| Compound | Space group | System | Functional | Remark | Result |
|---|---|---|---|---|---|
| In4Sn4Bi3 | P-1 | - | r²SCAN+rVV10 | - | nearest-neighbour In–In distance 2.98 Å; shortest In–Sn bond length 2.99 Å; shortest In–Bi bond length 3.12 Å; shortest Sn–Bi bond length 3.12 Å |
| monoclinic Sr3EuZr4O12 | Pm, #6 | - | HSE | - | calculated direct band gap 1.99 eV |
| rhombohedral GeSb2Te4 | R3m, #160 | Sn_Sb defect, 3a site at x = 0, y = 0, z = 0.48, growth conditions giving the lowest defect formation energy | r²SCAN+rVV10 with HSE06 band edges | Its formation energy is below zero at every Fermi level, so either the crystal takes up this defect in bulk, or a competing phase that would limit it isn't listed | formation energy E_f of the defect with charge 0 for a Fermi level at the top of the valence band -0.12 eV; formation energy E_f of the defect with charge -1 for a Fermi level at the top of the valence band -0.12 eV |
| trigonal SrCd2Sb2 | P-3m1, #164 | 121Sb Mössbauer parameters | r²SCAN+rVV10 | - | δ(Sb) relative to InSb 0.96 mm/s; Sb quadrupole coupling constant 0.95 mm/s; EFG tensor eigenvalue Vzz for Sb -2.16 ×10²¹ V/m²; (Vxx − Vyy)/Vzz at the Sb site 0.00 |
| orthorhombic Ni2HgCd | Fdd2, #43 | - | r²SCAN | - | net magnetization 0.26 μB/atom |
| orthorhombic Zr4IrC2 | Cmcm, #63 | - | r²SCAN | - | electronic DOS at the Fermi energy 0.34 per eV per atom |
| CaAl2O4 | P21/c | Ca on Al's site, site 4e at 0.3 0.1 0.89, in the growth that favours it most | r²SCAN with HSE06 band edges | - | formation energy E_f of the defect with charge 0 for a Fermi level at the top of the valence band 3.54 eV; formation energy E_f of the defect with charge -1 for a Fermi level at the top of the valence band 5.20 eV |
| rhombohedral Y2MgSnO6 | R3, #146 | - | r²SCAN | - | electron Fröhlich coupling constant 1.78; electron polaron binding energy 133 meV; electron polaron mass 0.67 m0; ⟨ħω_LO⟩ 73 meV |
| Sr2PtZn3Ga4 | C222 | Al substituting for Zn (5-fold site), 1 in 9 | r²SCAN | - | average DOS within approximately ±0.4 eV of the Fermi level 0.400 states/eV per atom |
| Au(001) on WO2(100) (tugarinovite structure) | - | - | r²SCAN+rVV10 | - | separation work 1.36 J m-2; W_adh (upper limit 2 × metal surface energy) 1.36 J m-2; Young–Dupré contact angle 91 deg; interface distance d_int 2.12 Å |
| hexagonal ZrTiB4 | P6/mmm, #191 | (2+2) SL | GGA-PBEsol | - | average DOS within approximately ±0.4 eV of the Fermi level 0.115 states/eV per atom |
| tetragonal MgF2 (100)/cubic CeO2 (110) | - | - | r²SCAN+rVV10 | - | ideal work of separation (W_sep) 0.56 J m-2; shortest interatomic distance across the interface 1.93 Å; interface dipole 1.59 eV |
| orthorhombic Hf2Fe2Al | Immm, #71 | - | r²SCAN | - | electron occupation of the 5d subshell per hafnium atom 3.1; occupied Hf 5d band center relative to the Fermi level -2.15 eV; electron occupation of the 3d subshell per iron atom 6.9; occupied Fe 3d band center relative to the Fermi level -2.14 eV; electron occupation of the 3p subshell per aluminum atom 2.5; occupied Al 3p band center relative to the Fermi level -2.98 eV |
| tetragonal Sr2Ag2TeSeF2 | P4mm, #99 | - | r²SCAN | - | ε∞ 5.40; ε_ionic 8.83; refractive index 2.32; optical anisotropy Δn 0.279; normal-incidence reflectance below the band gap 0.159; electronic dipole polarizability 24.4 Å³ per formula unit |
| Ca3Cu2Sn3 | Cmcm | - | r²SCAN | - | enthalpy of formation -0.55 eV per atom |
| hexagonal TaFeB4 | P6/mmm, #191 | neutral Fe_Ta defect, 24-atom simulation cell | GGA-PBEsol | - | average nearest-neighbor outward relaxation at the defect site -0.025 Å; maximum change in position of a host atom 0.025 Å |